DFT results

rock salt sodium bromide (Fm-3m), on the r2SCAN+rVV10 structure | an optimally tuned hybrid with spin-orbit coupling | computed direct band gap 7.43 eV; vs observed: band gap 7.5 eV (rock-salt, approximate)
Ta-W-Mo compound Ta3W2Mo3 (Pmmm) | DFT (r2SCAN) | G-modulus 103 GPa | Young's modulus E 274 GPa | negative ratio of transverse to axial strain 0.32 | volumetric mass density 15.1 g cm⁻³ | B 260 GPa | universal anisotropy index A^U 0.22
C7H5ClN2O2 (P-1) | r2SCAN+rVV10 | E_hull 395 meV per atom | cohesive energy (E_coh) 4.98 eV atom⁻¹ | volumetric mass density 1.63 g cm⁻³
lithium manganese fluoride (LiMnF4) (P2_1/c) | r2SCAN+U | hole effective mass at 9 degrees from the crystallographic c direction 1.6 m0 | effective hole mass parallel to b 3.4 m0 | hole mass 9° off the bc-plane normal 9.0 m0
Sr3SiP4 (Pnma) | DFT (r2SCAN) | splitting of the top two valence bands 0.00 eV
C7H6O2 (P2_1/c) | r2SCAN+rVV10 | occupation n_2p per C atom 2.7 | occupied C 2p band centre relative to the VBM -4.77 eV | occupation n_1s per H atom 0.7 | occupied H 1s band centre relative to the VBM -5.90 eV | occupation n_2p per O atom 4.6 | occupied O 2p band centre relative to the VBM -4.16 eV
cesium plutonium tin selenide (CsPuSnSe3) (P2_1/m) | hybrid DFT (HSE06) | computed band-gap energy 1.44 eV
barium magnesium telluride (BaMgTe2) (Pnma), substitutional lanthanum on the barium site | r2SCAN+rVV10 with HSE06 band edges | (+/0) defect level above the top of the valence band 1.93 eV | (+/0) defect level below the bottom of the conduction band 0.02 eV
P63/mmc Ti(0001) on C2/m NbAs2(10-1) | r2SCAN+rVV10 | interface separation energy 3.87 J m-2 | minimum interfacial distance 2.50 angstrom | contact potential difference Φ(Ti) − Φ(NbAs2) -0.404 eV
Zr-Co-Zn compound Zr5CoZn4 (P4/mmm) | DFT (r2SCAN) | optical absorption per unit volume of a small spherical particle in water between 400 and 700 nm 13 μm²/μm³ | optical absorption per unit volume of a small spherical particle in water between 700 and 1350 nm 4.8 μm²/μm³
Ni4InSi (Pmc21) | DFT (r2SCAN) | V_zz at the In nucleus 4.74 ×10²¹ V/m² | electric field gradient asymmetry η at the indium nucleus 0.14 | magnitude of the In quadrupole coupling constant 88.5 MHz | position of the highest-frequency peak in the indium NQR spectrum 14.7 MHz | V_zz at the Si nucleus 3.22 ×10²¹ V/m² | electric field gradient asymmetry η at the silicon nucleus 0.28
francium lithium mercury selenide (FrLiHgSe2) (I-4m2) | DFT-PBEsol | ΔE_f -0.89 eV atom⁻¹